Simulation summary

When AgSb<sub>3</sub> in P4/mmm is calculated with a learned potential, harmonic, on a structure that the potential relaxed and DFT didn't, the lowest optical phonon at Γ (negative if imaginary) by a learned potential is 2 cm⁻¹, the highest phonon at Γ without the LO shift by a learned potential is 101 cm⁻¹, the lowest phonon among the waves that double the cell (negative if imaginary) by a learned potential is -107 cm⁻¹, the most imaginary phonon (negative, or 0 if there is none) by a learned potential is -107 cm⁻¹ and the top of the phonon spectrum by a learned potential is 146 cm⁻¹.
We ran PET-MAD, harmonic, on a structure that the potential relaxed and DFT didn't on W3Ni in Pbcm and found that its lowest optical phonon at Γ (negative if imaginary) by a learned potential is -23 cm⁻¹, its highest phonon at Γ without the LO shift by a learned potential is 278 cm⁻¹, its lowest phonon among the waves that double the cell (negative if imaginary) by a learned potential is -23 cm⁻¹, its most imaginary phonon (negative, or 0 if there is none) by a learned potential is -23 cm⁻¹ and its top of the phonon spectrum by a learned potential is 279 cm⁻¹.